Calculated properties

According to r²SCAN+D4, Bi4Se3 (R-3m) has an elongation of the Wulff polyhedron of 1, a flatness of the Wulff polyhedron of 3.39, a Wulff area ratio A_{hkl}/A_total for the dominant form of 64 %, a weighted surface energy of the Wulff shape of 0.25 J m⁻², a formation energy E_f of 5 nm NPs of -0.220 eV per atom and a particle sphericity from the Wulff construction of 0.70.